DFT results

Calculations on tetragonal La$_2$Ni$_2$O$_5$ (space group No. 84) (300 K) with r2SCAN+U yield a 50% thermal conductivity accumulation frequency of 58 1/cm and a 90% thermal conductivity accumulation frequency of 228 1/cm.
Calculations on monoclinic YSbF$_8$ (space group No. 11) (300 K) with DFT-r2SCAN yield a 50% thermal conductivity accumulation frequency of 45 1/cm and a 90% thermal conductivity accumulation frequency of 359 1/cm.
Calculations on NiAlCrO4 (space group P4122) (at 300 K) with r2SCAN+U yield a 50% thermal conductivity accumulation frequency of 85 1/cm and a 90% thermal conductivity accumulation frequency of 152 1/cm.
With DFT-r2SCAN, we obtain for Ti$_3$GaC$_2$ MAX phase (600 K) a 50% thermal conductivity accumulation frequency of 143 1/cm and a 90% thermal conductivity accumulation frequency of 274 1/cm.
With r2SCAN+U, we obtain for CaMnO3 (space group R-3) (at 300 K) a 50% thermal conductivity accumulation frequency of 76 1/cm and a 90% thermal conductivity accumulation frequency of 232 1/cm.
With DFT-r2SCAN, we obtain for orthorhombic Cu$_2$CdGeSe$_2$S$_2$ (space group No. 42) (300 K) a 50% thermal conductivity accumulation frequency of 28 1/cm and a 90% thermal conductivity accumulation frequency of 67 1/cm.
With DFT-r2SCAN, we obtain for tetragonal SrLaAlO$_4$ (space group No. 107) (300 K) a 50% thermal conductivity accumulation frequency of 70 1/cm and a 90% thermal conductivity accumulation frequency of 394 1/cm.
With DFT-r2SCAN, we obtain for monoclinic Sr$_3$CuPtO$_6$ (space group No. 15) (600 K) a 50% thermal conductivity accumulation frequency of 63 1/cm and a 90% thermal conductivity accumulation frequency of 168 1/cm.
With r2SCAN+rVV10, we obtain for rhombohedral Ca$_2$P$_2$Se$_6$ (space group No. 148) (600 K) a 50% thermal conductivity accumulation frequency of 36 1/cm and a 90% thermal conductivity accumulation frequency of 98 1/cm.
Calculations on Mg2Ga2Te5 (space group P-3m1) (at 300 K) with r2SCAN+rVV10 yield a 50% thermal conductivity accumulation frequency of 42 1/cm and a 90% thermal conductivity accumulation frequency of 76 1/cm.
With r2SCAN+U, we obtain for rhombohedral CrWF$_6$ (space group No. 148) (600 K) a 50% thermal conductivity accumulation frequency of 53 1/cm and a 90% thermal conductivity accumulation frequency of 141 1/cm.
With DFT-r2SCAN, we obtain for Ca2GeO4 (space group Fddd) (at 600 K) a 50% thermal conductivity accumulation frequency of 74 1/cm and a 90% thermal conductivity accumulation frequency of 212 1/cm.
Calculations on trigonal SrAs$_2$O$_6$ (space group No. 162) (600 K) with DFT-r2SCAN yield a 50% thermal conductivity accumulation frequency of 96 1/cm and a 90% thermal conductivity accumulation frequency of 367 1/cm.
Calculations on monoclinic NiTi$_2$O$_5$ (space group No. 15) (600 K) with r2SCAN+U yield a 50% thermal conductivity accumulation frequency of 84 1/cm and a 90% thermal conductivity accumulation frequency of 261 1/cm.
With DFT-r2SCAN, we obtain for tetragonal PbTiO$_3$ (300 K) a 50% thermal conductivity accumulation frequency of 50 1/cm and a 90% thermal conductivity accumulation frequency of 346 1/cm.
With r2SCAN+rVV10, we obtain for InBi (space group P4/nmm) (at 300 K) a 50% thermal conductivity accumulation frequency of 26 1/cm and a 90% thermal conductivity accumulation frequency of 88 1/cm.